DFT results

Compound & Symmetry & Theory & Remark & Magnetic moment [μB per formula unit] \\
\hline
NiPd₃Fe₂ & C2/m, no. 12 & PBEsol & another spin order may be lower & 7.70 \\
InIr₇ & Fm3̄m, no. 225 & r²SCAN & - & 0.00 \\
Ni₆PdPt₂Fe₃ & Pmm2, no. 25 & LDA & another spin order may be lower & 13.30 \\
ZrBe₄N₄ & P2/m, no. 10 & r²SCAN & - & 0.00 \\
WTeCl₉ & P1̄, no. 2 & r2SCAN+U+rVV10 & - & 1.00 \\
Hf4MnPd15 & P4/mmm & r²SCAN & - & 4.44 \\
CdSb₂O₆ & P4₂/mnm, no. 136 & r2SCAN+rVV10 & - & 0.00 \\
marcasite-type RuSb2 & Pnnm & PBE & - & 0.00 \\
Ce₂SrO₄ & Pnma, no. 62 & r²SCAN & the magnetic order is undecided & 2.00 \\
FeKO₃ & Pm3̄m, no. 221 & BLYP & - & 3.99 \\
Cr₃Nb₃C₂N₄ & P3m1, no. 156 & TPSS & another spin order may be lower & 6.53 \\
ReRb₃O₅ & P2/c, no. 13 & r2SCAN0 & - & 0.00 \\
Al₃LaC₃ & P6₃/mmc, no. 194 & r²SCAN & - & 0.00 \\
α-CoI₂ & - & r2SCAN+U & - & 0.00 \\
VNi₃Ag₂O₈ & Cc, no. 9 & PBE+U & - & 0.00 \\
BiB₃O₃S₃ & R3, no. 146 & HSE06+D3 & - & 0.00 \\